First-principles data

When RuCoNb₆ (Pm3̄) is calculated with r2SCAN, the average spin moment m_s per Co site including the moments it induces is 1.08 μ_B. When Sc₂MgBr₆ (C2/m) is calculated with r2SCAN+rVV10, the energy above hull (E_hull) is 9 meV atom⁻¹, the cohesive energy is 3.88 eV per atom and the mass per unit volume is 4.12 g/cm³. When I4/mmm TaNi₂(110)/P6₃/mmc Ru(101̄0) is calculated with r2SCAN+rVV10, the work of interfacial separation is 5.85 J/m2, the minimum atom–atom distance between film and substrate is 2.54 Å and the ΔΦ (film relative to the substrate) is 0.0178 eV. When Ni₃Nb₂Se₈ (Pbam) is calculated with r2SCAN, the C11 is 36.6 GPa, the C12 is 12.6 GPa, the C13 is 11.0 GPa, the C22 is 63.5 GPa, the C23 is 14.9 GPa and the C33 is 147 GPa. We ran r2SCAN on Al₅La₄Sr (P4/mmm) and found that its CIELAB lightness is 82, its color coordinate a* is 0.00, its CIELAB b* is -5 and its C* is 5. We ran GW (G₀W₀@r2SCAN) on Mg₂CdS₂Se (R3m) (8 GPa) and found that its calculated smallest valence-to-conduction band gap at the same k-point is 3.287 eV. When anhydrite (CaSO4) (Cmcm) (at 600 K) is calculated with r2SCAN, the lattice thermal conductivity along [010] is 2.9 W/mK. When Sn₁₂MgLa₃ (P4/mmm) is calculated with r2SCAN, the D(E_F) with spin-orbit interaction is 0.56 per eV per atom.